Simulation summary

K4IClBr2 (I-4) was studied in GGA-PBEsol, where its unit cell volume (16 atoms) equals 790.8 Å³.

Within LDA, Be4S3O (P-43m) is found to have a unit cell volume (Z = 1) of 94.30 Å³.

Within r²SCAN+rVV10, Cu2Ge2MoTe5 (P1) is found to have a unit cell volume of 2081 Å³ and a number of atoms in the cell of 80.

Within r²SCAN, Au3Cr (I4/mmm) is found to have a unit cell volume of 271.7 Å³, a number of atoms in the cell of 16 and a volume per atom of 16.98 Å³.

Within r²SCAN, Al4Nb2Zr (I4/mmm) is found to have a unit cell volume of 245.8 Å³ and a number of atoms in the cell of 14.

Within r²SCAN, Ca3P14 (P21/c) is found to have a unit cell volume of 773.8 Å³, a number of atoms in the cell of 34 and a volume per atom of 22.76 Å³.

Within r²SCAN+U+rVV10, TaMn2Cu3O6 (C2/m) is found to have a unit cell volume (24 atoms) of 301.9 Å³ and a volume per atom of 12.58 Å³.

Within PET-OMat-S+D3(BJ) (machine-learned potential), corundum (Al2O3) is found to have a unit cell volume (hexagonal axes, Z = 6) of 257.7 Å³.

Within GGA-PBEsol, K3RbSeSO6 (P3m1) is found to have a unit cell volume (12 atoms) of 230.5 Å³ and a volume per atom of 19.21 Å³.

Within SevenNet-l3i5 (machine-learned potential), MoWO6 (P4/mmm) is found to have a unit cell volume of 114.6 Å³ and a number of formula units Z of 1.

ZnBi12O20 sillenite was studied in r²SCAN, where its unit cell volume (66 atoms) equals 1027 Å³.

Within GGA-PBE, TaYO4 (P21) is found to have a unit cell volume of 145.9 Å³, a number of formula units Z of 2 and a volume per atom of 12.16 Å³.

Sn5Ru3La2 (Ibam) was studied in r²SCAN, where its unit cell volume equals 900.0 Å³, its number of atoms in the cell equals 40 and its volume per atom equals 22.50 Å³.

Within rev-vdW-DF2, VRbOBr4 (C2) (remark: doubtful: two programs disagree under rev-vdW-DF2) is found to have a unit cell volume (14 atoms) of 383.3 Å³.

SiO2 (P6222) was studied in PBE+D3(BJ), where its unit cell volume (9 atoms) equals 124.5 Å³.

Within r²SCAN, La3AsOS2 (C2/m) is found to have a unit cell volume (Z = 4) of 707.4 Å³.